Calculated properties

Compound	Symmetry	Case	Functional	Remark	Result
brownmillerite C2A	-	calcium monovacancy	r2SCAN with HSE06 band edges	further charges may be stable	300 K emission peak width (FWHM) for capture of a CBM electron by the -1 charge state 0.70 eV
alpha-aluminium oxide	-	rhodium replacing aluminum	r2SCAN with HSE06 band edges	further charges may be stable	PL band width W(300 K) for hole capture by the -1 state 0.84 eV
orthorhombic CaGe₂O₅	-	cobalt replacing germanium, 4e (0, 0, 0.25)	r2SCAN with HSE06 band edges	-	PL band width W(300 K) for hole capture by the -1 state 0.56 eV
Ba₂WO₃F₄	Cc, monoclinic	oxygen antisite on the fluorine site, Wyckoff position 4a (0.19, 0.08, 0.89)	r2SCAN with HSE06 band edges	-	300 K emission peak width (FWHM) for capture of a CBM electron by the 0 charge state 0.82 eV
Mg₃CdTe₄	P4̄3m, cubic	lithium replacing cadmium	r2SCAN+rVV10 with HSE06 band edges	further charges may be stable	300 K emission peak width (FWHM) for capture of a CBM electron by the 0 charge state 0.41 eV
Pr₂MoB₂O₉	P1̄, triclinic	fluorine replacing oxygen, Wyck. 2i, x/a = 0.36, y/b = 0.06, z/c = 0.38	r2SCAN with HSE06 band edges	further charges may be stable	PL band width W(300 K) for hole capture by the 0 state 0.71 eV
LiMg2RuH7	P63/mmc	H vacancy, site 2c at 1/3 2/3 0.25	r2SCAN with HSE06 band edges	further charges may be stable	PL band width W(300 K) for hole capture by the 0 state 0.65 eV
Ba4PtTi2O10	Cmce	interstitial H	r2SCAN with HSE06 band edges	-	PL band width W(300 K) for hole capture by the 0 state 0.72 eV
chalcopyrite AgAlS2	I-42d	Cl on S's site	r2SCAN with HSE06 band edges	-	PL band width W(300 K) for hole capture by the 0 state 0.52 eV
carbon (C)	Fd3̄m, cubic	hydrogen interstitial defect	DFT-HSE06	-	300 K emission peak width (FWHM) for capture of a CBM electron by the +1 charge state 1.12 eV
MgGaF₅	C222₁, orthorhombic	fluorine monovacancy, Wyckoff position 8c at (0.2, 0.1, 1.0)	r2SCAN with HSE06 band edges	further charges may be stable	PL band width W(300 K) for hole capture by the 0 state 0.93 eV
CuTiPSe₅	P1̄, triclinic	titanium monovacancy, Wyck. 2i, x/a = 0.23, y/b = 0.5, z/c = 0.5	r2SCAN+rVV10 with HSE06 band edges	further charges may be stable	300 K emission peak width (FWHM) for capture of a CBM electron by the -1 charge state 0.23 eV
Aurivillius-phase Bi₂W₂O₉	Pbcn, orthorhombic	bismuth antisite on the tungsten site	r2SCAN with HSE06 band edges	-	300 K emission peak width (FWHM) for capture of a CBM electron by the 0 charge state 0.69 eV
MgZnSeS	P3m1	V on Mg's site	r2SCAN with HSE06 band edges	-	PL band width W(300 K) for hole capture by the 0 state 0.41 eV
vacancy-ordered layered perovskite caesium bismuth bromide	-	selenium replacing bromine, 3e (0.5, 0, 0)	r2SCAN+rVV10 with HSE06 band edges	-	300 K emission peak width (FWHM) for capture of a CBM electron by the 0 charge state 0.49 eV
defect chalcopyrite zinc aluminum telluride	-	aluminum monovacancy, 2b site (0, 0, 0.5)	r2SCAN+rVV10 with HSE06 band edges	further charges may be stable	300 K emission peak width (FWHM) for capture of a CBM electron by the -2 charge state 0.26 eV